Calculated properties

NbMoB [Cmcm]; r²SCAN; density of states at the Fermi level 0.38 per eV per atom
K2MoCl2F4 [C2/m]; HSE06; calculated band gap 2.52 eV
Fe2Co2Al [R-3m]; HISS; magnetization M 1.89 μB per atom
Ba2Mg3In [R-3m]; r²SCAN; n(Ba 5p) per atom summed over filled states 6.0; occupied Ba 5p band centre relative to EF -14.03 eV; n(In 5s) per atom summed over filled states 1.7; occupied In 5s band centre relative to EF -5.09 eV; n(In 5p) per atom summed over filled states 3.4; occupied In 5p band centre relative to EF -1.49 eV
Li2Ba4Hf5Ta6O23 [P-3m1]; r²SCAN; bulk modulus B0 180 GPa
BaMg4Au2 [P4_2/mnm]; r²SCAN (remark: metallic, and in good metals electrons carry most of the heat); Pugh's ratio B/G 2.23; speed of sound (longitudinal) 3.59 km/s; transverse sound velocity 1.90 km/s; mean sound velocity vm 2.13 km/s; Debye temperature θD 220 K; minimal lattice thermal conductivity (k_min) 0.50 W/mK
BiHfIrO6 [P-31c]; r²SCAN; Ir-site μ_spin magnitude (incl. SOC) 0.68 μB; net spin moment with SOC 1.70 μB per formula unit
Hf(0001)/baddeleyite-structured HfO2(111) stack; r2SCAN+rVV10 with HSE06 band edges; electron barrier height 1.22 eV [experimental value: Hf on HfO2: Schottky barrier for electrons = 2.15 eV (passive or anodic film on its parent metal, in electrolyte, internal photoemission)]
Sr2CrPt4Ge3 [P-4m2]; r²SCAN; 4d-projected local density of states at the Fermi level per eV per strontium atom 0.30; 3d-projected local density of states at the Fermi level per eV per chromium atom 0.39; 5d-projected local density of states at the Fermi level per eV per platinum atom 0.36; 4s-projected local density of states at the Fermi level per eV per germanium atom 0.040; 4p-projected local density of states at the Fermi level per eV per germanium atom 0.46
ZnSnP14 [Pnma], P-site Si, site 8d at 0.02 0.58 0.85, in the growth that favours it most; r2SCAN with HSE06 band edges; formation energy for EF in the middle of the band gap 1.07 eV
α-La2S3, La-site Ca, site 4c at 0.14 0.25 0.2; r2SCAN+rVV10 with HSE06 band edges (remark: further charges may be stable); charge-state transition level (+1/-1) referenced to the VBM 0.37 eV; charge-state transition level (+1/-1) under the CBM 1.36 eV
Sn2Re2Se5Te3 [P3m1], at 4 GPa; r2SCAN+rVV10; atomic volume 23.2 Å3/atom
GaNb4S8 [F-43m]; HSE06; heat of formation -1.16 eV per atom
SrMnSn [P4/nmm]; r²SCAN; mh (∥ ab) 0.23 mₑ; effective mass of holes in the c direction 10 mₑ
Cu2MgO4 [R3m]; r²SCAN; rigidity modulus 55.5 GPa; Young's modulus E 150 GPa; Poisson's coefficient ν 0.35; ρ_calc 5.07 g/cm³; modulus of hydrostatic compression 170 GPa; Ranganathan–Ostoja-Starzewski anisotropy index 0.79
K3CoH6 [Pnma]; r2SCAN+SOC; r2SCAN gap with SOC 2.42 eV
Y5SiS5 [C2/m]; r²SCAN; 4d-projected local density of states at the Fermi level per eV per yttrium atom 0.34; 3p-projected local density of states at the Fermi level per eV per silicon atom 0.092; 3p-projected local density of states at the Fermi level per eV per sulfur atom 0.033
TiMn2GaC2 [P6_3/mmc]; r2SCAN+SOC; anisotropy constant K -0.086 MJ/m³; magnetic anisotropy energy (MAE) -0.018 meV per magnetic atom
BaSrMgWO6 [F-43m]; r²SCAN; energy above the hull (EAH) 11 meV per atom; cohesive energy Ec 6.06 eV per atom; ρ_calc 6.82 g/cm³; formation energy with SOC -2.998 eV per atom
CrCdO6I [P-31c], spins ferromagnetic; r²SCAN; magnetization M 0.33 μB per atom
MgCd3Te4 [Amm2], at 300 K; r2SCAN+rVV10; median free path of the heat carriers 120 nm; thermal-conductivity-weighted median phonon group velocity 1.6 km/s; median phonon lifetime (heat-carrying modes) 76 ps
CuAgAl2S3Te [P1], P1 order with 50% unlike pairs; HSE06; energy per atom referenced to the P1-ordered phase with 67% unlike pairs 57.19 meV per atom
MnAl4 [Im-3m], on the lattice of MnGa4; LDA; average DOS within approximately ±0.4 eV of the Fermi level 0.646 states/eV per atom; maximum site-projected spin moment 0.625 μB
rock-salt BaO [Fm-3m]; r²SCAN; average linear coefficient of thermal expansion (CTE) at 100 K 11.2 ×10⁻⁶ K⁻¹; average linear coefficient of thermal expansion (CTE) at 200 K 14.4 ×10⁻⁶ K⁻¹; average linear coefficient of thermal expansion (CTE) at 300 K 15.2 ×10⁻⁶ K⁻¹; average linear coefficient of thermal expansion (CTE) at 400 K 15.5 ×10⁻⁶ K⁻¹; average linear coefficient of thermal expansion (CTE) at 500 K 15.7 ×10⁻⁶ K⁻¹; average linear coefficient of thermal expansion (CTE) at 700 K 15.8 ×10⁻⁶ K⁻¹ [experimental value: linear thermal expansion coefficient = 17.8 10⁻⁶/K (cubic)]